Calculated properties

CuCs₂F₆ (space group I4/mmm) by DFT-r2SCAN -> unit cell volume 355.7 Å³, number of atoms in the cell 18, volume per atom 19.76 Å³
Sn₂Cu₃Pd₂Co (space group Pmmm) by DFT-PBEsol -> conventional cell volume 113.1 Å³, number of atoms in the cell 8, volume per atom 14.14 Å³
LiMg2ReN4 (space group Pmn21) by DFT-r2SCAN -> volume of the unit cell (16 atoms) 201.8 Å³
LiSiTe₂ (space group P1̄) by r2SCAN+rVV10 -> volume of the conventional unit cell (Z = 6) 659.3 Å³
SrPdNi4 (space group P-6m2) by DFT-r2SCAN -> cell volume 91.36 Å³, number of atoms in the cell 6
Ga2SbB3N6 (space group P3m1) by DFT-PBE -> conventional cell volume 114.5 Å³, number of atoms in the cell 12, volume per atom 9.545 Å³
Sc₂Ba₂O₅ (space group P4/mmm) by r2SCAN+D3(BJ) -> unit cell volume (Z = 1) 139.7 Å³, volume per atom 15.52 Å³
VOIBr₆ (space group P1̄) by r2SCAN+D4 -> unit cell volume 557.6 Å³, number of atoms in the cell 18
Ni₂CoZr (space group P4/mmm) by DFT-r2SCAN -> unit-cell volume 51.20 Å³, number of atoms in the cell 4
NbLi₄S₂Cl₃ (space group R3̄m) by r2SCAN+rVV10 -> unit cell volume (hexagonal axes) 945.0 Å³, number of formula units Z 6
ordered Dy₂Te₀.₅Se₂.₅ (space group Fdd2) by r2SCAN+rVV10 -> cell volume (80 atoms) 2354 Å³, volume per atom 29.43 Å³
Be₂Ni (space group Pnma) by DFT-r2SCAN -> unit cell volume (12 atoms) 101.3 Å³, volume per atom 8.440 Å³
Zr3NiGe2Si2 (space group Pmm2) by MACE-MPA-0 (machine-learned potential) -> conventional cell volume 138.5 Å³, number of atoms in the cell 8
spinel Cr₂CuSe₄ by SevenNet-l3i5 (machine-learned potential) -> unit cell volume (Z = 8) 1126 Å³, volume per atom 20.10 Å³
LaHgGa (space group P-6m2) by DFT-PBE -> unit cell volume 76.95 Å³, number of formula units Z 1
AlMg₃Co₆Si₂ (space group Immm) by MS0 -> conventional cell volume 274.9 Å³, number of atoms in the cell 24